First-principles data

[PET-OMat-S (machine-learned potential)] SrCaMg4Sb4 (P2/m): cell volume = 298.5 Å³, number of atoms in the cell = 10, volume per atom = 29.85 Å³
[r2SCAN meta-GGA] ThB6 (Pm-3m, cubic): cell volume = 69.37 Å³, number of formula units Z = 1
[HSEsol] SrCuCl4 (I4/mcm, tetragonal) (remark: not the ground state): cell volume (Z = 4) = 580.4 Å³
[PET-MAD-S 1.6 (machine-learned potential)] Zn4AuCu (P4/mmm, tetragonal): cell volume (Z = 1) = 84.55 Å³
[rVV10] GeTe (P3m1): cell volume (2 atoms) = 64.29 Å³, volume per atom = 32.14 Å³
[r2SCAN meta-GGA] Lu2Ir3Al (P63/mmc): cell volume = 205.3 Å³, number of atoms in the cell = 12, volume per atom = 17.11 Å³
[r2SCAN meta-GGA] K2(NO3)(N3) (Amm2): cell volume (Z = 2) = 281.2 Å³, volume per atom = 15.62 Å³
[PET-OMat-S+D3(BJ) (machine-learned potential)] MoCr (Fd-3m, cubic): cell volume (16 atoms) = 213.6 Å³
[TM] CaAuZn2Ge (I4mm): cell volume (10 atoms) = 187.5 Å³, volume per atom = 18.75 Å³
[r2SCAN meta-GGA] Na3TcO5 (R-3m, rhombohedral): cell volume (hexagonal axes, Z = 6) = 884.0 Å³
[r2SCAN+rVV10] CrOCl (Pmmn, orthorhombic): cell volume (Z = 2) = 94.38 Å³
[r2SCAN meta-GGA] Nb2TaIr (P42/mmc, tetragonal): cell volume (Z = 2) = 136.3 Å³
[MACE-MPA-0 (machine-learned potential)] Fe5Co3Pt2 (P4/mmm): cell volume = 126.5 Å³, number of atoms in the cell = 10
[DFT (PBE)] ordered PbZr0.5Ti0.5O3 (Amm2, orthorhombic): cell volume = 288.8 Å³, number of atoms in the cell = 20
[r2SCAN meta-GGA] SrRh3Cu2 (P6/mmm, hexagonal): cell volume (Z = 1) = 99.96 Å³, volume per atom = 16.66 Å³
[r2SCAN meta-GGA] CaHfIr (P4/nmm, tetragonal): cell volume (6 atoms) = 146.5 Å³
[HSE06 hybrid DFT] LaZnSbO (R-3m): cell volume (hexagonal axes, 24 atoms) = 531.8 Å³, volume per atom = 22.16 Å³
[rev-vdW-DF2] CuAl2-type Mo2B: cell volume = 145.7 Å³, number of atoms in the cell = 12
[HSE06 hybrid DFT] ScZr4In (Cmmm, orthorhombic): cell volume = 278.7 Å³, number of formula units Z = 2
[PET-OMAD-S (machine-learned potential)] BePbAsP (R3m, rhombohedral): cell volume (hexagonal axes, Z = 3) = 261.2 Å³
[r2SCAN meta-GGA] Ti6Sn2O (P-3m1, trigonal): cell volume = 144.7 Å³, number of atoms in the cell = 9
[vdW-DF3-opt2] PtCoO2 delafossite: cell volume (hexagonal axes, 12 atoms) = 123.5 Å³
[DFT (PBEsol)] HfTi2C3 (P3m1, trigonal): cell volume = 153.4 Å³, number of atoms in the cell = 12
[r2SCAN+D3(BJ)] C14H24Si2 (C2/m) (remark: doubtful: two programs disagree under rVV10): cell volume = 760.0 Å³, number of formula units Z = 2, volume per atom = 9.499 Å³
[MS0] SrMn2Sb2 (P-3m1, trigonal) (remark: not the ground state; doubtful: it relaxed to a cell whose proportions differ from the given one's by over 8%): cell volume = 144.2 Å³, number of atoms in the cell = 5, volume per atom = 28.83 Å³
[PET-MAD-S 1.6 (machine-learned potential)] TaWN2 (Pmm2, orthorhombic): cell volume = 41.74 Å³, number of atoms in the cell = 4
[HSE06+D3(BJ)] Y2SeO5 (Aem2): cell volume = 893.0 Å³, number of atoms in the cell = 64
[AM05] K2TlInCl8 (I-4): cell volume (Z = 2) = 780.1 Å³
[r2SCAN+rVV10] TaMoS4 (Pmma, orthorhombic): cell volume (Z = 2) = 226.3 Å³
[r2SCAN+rVV10] Sr7Pb2V2N6 (C2/m, monoclinic): cell volume (34 atoms) = 744.9 Å³, volume per atom = 21.91 Å³
[r2SCAN meta-GGA] HfO(SO4) (Pnma): cell volume (Z = 4) = 443.5 Å³
[r2SCAN meta-GGA] La2Cu2GeSn (P-6m2, hexagonal): cell volume = 141.9 Å³, number of formula units Z = 1